Simulation summary

Cu3Au3Zn2 (Immm) by r²SCAN → unscreened plasma energy of free electrons 7.14 eV, least unscreened plasma energy over polarisations 6.24 eV, plasmonic quality −ε1/ε2 at 633 nm 3.2, sunlight absorbed by an opaque piece 20 %, daylight through a 10 nm film 46 %, width of hyperbolic range 0.00 eV
orthorhombic intermetallic MgCu₈Zn₂ (Immm) by r²SCAN → unscreened plasma energy of free electrons 7.40 eV, least unscreened plasma energy over polarisations 7.00 eV, lowest plasmon 10.90 eV, plasmonic quality −ε1/ε2 at 633 nm 3.5, sunlight absorbed by an opaque piece 16 %, daylight through a 10 nm film 44 %
tetragonal Sb1 Te3 (P4/mmm) by r²SCAN+rVV10 → unscreened plasma energy of free electrons 9.88 eV, least unscreened plasma energy over polarisations 9.71 eV, lowest plasmon 5.50 eV, plasmonic quality −ε1/ε2 at 633 nm 6.1, sunlight absorbed by an opaque piece 6 %, daylight through a 10 nm film 25 %
trigonal CaPt₂O₆ (calcium platinum oxide) (P3̄1m) by r²SCAN → unscreened plasma energy of free electrons 1.25 eV, least unscreened plasma energy over polarisations 1.16 eV, lowest plasmon 1.25 eV, width of clear window above plasmon 0.32 eV, sunlight absorbed by an opaque piece 76 %, daylight through a 10 nm film 80 %
rhombohedral La₂IrTe (lanthanum iridium telluride) (R3̄m) by r²SCAN+rVV10 → unscreened plasma energy of free electrons 3.65 eV, least unscreened plasma energy over polarisations 3.52 eV, lowest plasmon 12.31 eV, sunlight absorbed by an opaque piece 61 %, daylight through a 10 nm film 36 %, width of hyperbolic range 0.00 eV
tetragonal intermetallic Ta₂NiRh (I4/mmm) by r²SCAN → unscreened plasma energy of free electrons 6.28 eV, least unscreened plasma energy over polarisations 6.12 eV, lowest plasmon 15.47 eV, plasmonic quality −ε1/ε2 at 633 nm 0.29, sunlight absorbed by an opaque piece 34 %, daylight through a 10 nm film 17 %
orthorhombic intermetallic Ca₂AgGa (Amm2) by r²SCAN → unscreened plasma energy of free electrons 4.26 eV, least unscreened plasma energy over polarisations 3.41 eV, lowest plasmon 10.80 eV, plasmonic quality −ε1/ε2 at 633 nm 0.70, sunlight absorbed by an opaque piece 37 %, daylight through a 10 nm film 38 %
trigonal intermetallic BaLaMg₂Sn₂ (P3̄m1) by r²SCAN → unscreened plasma energy of free electrons 2.68 eV, least unscreened plasma energy over polarisations 1.24 eV, lowest plasmon 11.20 eV, sunlight absorbed by an opaque piece 53 %, daylight through a 10 nm film 28 %, width of hyperbolic range 0.11 eV
tetragonal Ca₂Rh₅ZnSi₂ (calcium rhodium zinc silicide) (P4/mbm) by r²SCAN → unscreened plasma energy of free electrons 2.92 eV, least unscreened plasma energy over polarisations 2.57 eV, lowest plasmon 13.02 eV, sunlight absorbed by an opaque piece 45 %, daylight through a 10 nm film 29 %, width of hyperbolic range 0.00 eV
cubic intermetallic ScFeZn₄ (F4̄3m) by r²SCAN → unscreened plasma energy of free electrons 2.25 eV, lowest plasmon 13.42 eV, plasmonic quality −ε1/ε2 at 633 nm 0.12, sunlight absorbed by an opaque piece 41 %, daylight through a 10 nm film 21 %, mean interband ε2 from 800 to 2500 nm 42
LaNi2Al10 (Cmcm) by r²SCAN → unscreened plasma energy of free electrons 4.00 eV, least unscreened plasma energy over polarisations 3.49 eV, lowest plasmon 15.44 eV, plasmonic quality −ε1/ε2 at 633 nm 0.38, sunlight absorbed by an opaque piece 29 %, daylight through a 10 nm film 15 %
monoclinic Zr₃Ni₂Si₄ (zirconium nickel silicide) (C2/m) by r²SCAN → unscreened plasma energy of free electrons 2.70 eV, least unscreened plasma energy over polarisations 2.46 eV, lowest plasmon 18.43 eV, sunlight absorbed by an opaque piece 46 %, daylight through a 10 nm film 25 %, width of hyperbolic range 0.00 eV